{"formula": "Na4FeO4", "sg": "P-1", "xc": "r2SCAN+U", "ratio of bulk modulus to shear modulus": 1.92, "speed of sound (longitudinal) [km/s]": 5.77, "transverse elastic wave velocity vt [km/s]": 3.20, "average sound velocity [km/s]": 3.56, "Debye characteristic temperature [K]": 448, "minimum lattice contribution to the thermal conductivity [W/(m K)]": 1.2}
{"formula": "UCu2Ge2", "sg": "I4/mmm", "lab value": "band gap 0 eV (ThCr2Si2 type, a metal, no gap)", "xc": "DFT (LDA)", "computed band gap [eV]": 0.00}
{"formula": "AgAu5In2", "sg": "Pmm2, #25", "xc": "DFT-PBEsol", "E_form [eV atom⁻¹]": -0.14}
{"formula": "AlSiY2", "sg": "Pmc21, #26", "xc": "DFT-r2SCAN", "logarithmic derivative of the magnetic moment with respect to volume": 0.29, "incompressibility K [GPa]": 79.4}
{"formula": "AgRb2Se4V", "sg": "Fddd, #70", "xc": "r2SCAN+rVV10", "bulk modulus B [GPa]": 20}
{"formula": "Y3Zn2Al", "sg": "P4/mmm", "xc": "DFT-r2SCAN", "volume-specific absorption cross-section σ_abs/V of a small sphere in H₂O (400–700 nm) [μm²/μm³]": 14, "volume-specific absorption cross-section σ_abs/V of a small sphere in H₂O (700–1350 nm) [μm²/μm³]": 4.6}
{"formula": "CuF4LiNa", "sg": "Imma, #74", "xc": "r2SCAN+U", "energy above the ground-state hull [meV atom⁻¹]": 43, "crystallographic density Dx [g/cm³]": 3.60}
{"formula": "CuInZrSe3", "sg": "P21/m", "xc": "PET-OMat-S (machine-learned potential)", "cell volume per atom [Å^3/atom]": 24.9}
{"formula": "Ni3Sc", "sg": "P63/mmc, #194", "xc": "DFT-r2SCAN", "EFG tensor eigenvalue Vzz for Sc [×10²¹ V/m²]": -0.17, "Sc quadrupolar asymmetry parameter ηQ": 0.00, "Sc quadrupolar coupling constant CQ (absolute value) [MHz]": 0.921, "highest pure quadrupole resonance frequency of scandium [MHz]": 0.197, "EFG tensor eigenvalue Vzz for Ni [×10²¹ V/m²]": 1.33, "Ni quadrupolar asymmetry parameter ηQ": 0.93}
{"formula": "AlGaO4Zn", "sg": "Imma, #74", "case": "Eu_Zn center", "xc": "r2SCAN with HSE06 band edges", "(+1/0) charge transition level above the VBM [eV]": 3.65, "donor ionization energy (+1/0) [eV]": 1.45}
{"formula": "Ag2Se3TeY2", "sg": "Cm, #8", "xc": "TASK", "harmonic average of the effective mass of holes over crystal directions [m₀]": 0.489}
{"formula": "CdAgPO4", "sg": "I-4", "xc": "MACE-MPA-0 (machine-learned potential)", "bulk modulus B [GPa]": 52}
{"formula": "CdS5Zn4", "sg": "P3m1, #156", "xc": "r2SCAN with HSE06 band edges", "remark": "only lower bounds", "Fermi-level limit for hole doping measured upward from the top of the valence band [eV]": -0.51, "EC − EF at the n-type dopability limit [eV]": 0.15}
{"formula": "C13H20Br2N4Ni", "sg": "P-1", "xc": "r2SCAN+rVV10", "electron density-of-states effective mass [m₀]": 13, "effective density of states for electrons at T = 300 K [cm^-3]": 1.1e+21, "energy separation to the next conduction band of the same spin [eV]": 0.00, "energy of the opposite-spin conduction band minimum above the CBM [eV]": 2.36, "hole effective mass mh* [m₀]": 14, "hole density-of-states effective mass [m₀]": 5.2}
{"formula": "Ba7CuF34Fe6", "sg": "C2/m, #12", "xc": "r2SCAN+U", "energy above the ground-state hull [meV atom⁻¹]": 0.0, "crystallographic density Dx [g/cm³]": 4.58}
{"formula": "N2WZn", "sg": "P63mc, #186", "xc": "DFT-HSE06", "computed smallest direct band-gap energy Eg,dir [eV]": 1.92}